First-principles data

Ti$_3$La$_2$BaO$_{10}$ (Cmcm) was studied in r²SCAN (remark: without LO-TO splitting), where its highest optical phonon frequency at Γ equals 879 cm^-1. Cu3Au12Zn (P4/mmm) was studied in r²SCAN, where its L* equals 82, its CIELAB red-green coordinate a* equals 12, its CIE b* equals 17 and its chroma C* equals 21. Ni$_2$LaSi (R$\bar{3}$m) was studied in r²SCAN, where its electric field gradient V$_{zz}$ at La equals -20.4 ×10²¹ V/m², its electric field gradient asymmetry η at the lanthanum nucleus equals 0.00, its unsigned quadrupole coupling constant (QCC) of La equals 102 MHz, its highest nuclear quadrupole resonance frequency of lanthanum equals 21.8 MHz, its electric field gradient V$_{zz}$ at Ni equals 4.09 ×10²¹ V/m² and its electric field gradient asymmetry η at the nickel nucleus equals 0.00. Within r2SCAN+rVV10 and r2SCAN, In$_2$Li$_2$GeSe$_6$ (Cc) is found to have a wavenumber of the most intense infrared band of 307 cm^-1, an integrated intensity of the strongest infrared absorption band of 392 km/mol, a total IR intensity of 2681 km/mol and a maximum polar LO phonon wavenumber of 331 cm^-1.